Computed values

According to DFT-PBEsol, ordered Nb3Al0.5Ga0.5 (space group Pm-3, cubic) has a formation enthalpy of -0.20 eV per atom.
At the WC level, cesium lithium zirconium fluoride (CsLiZrF6) (space group P312, trigonal) shows a formation enthalpy of -3.52 eV per atom.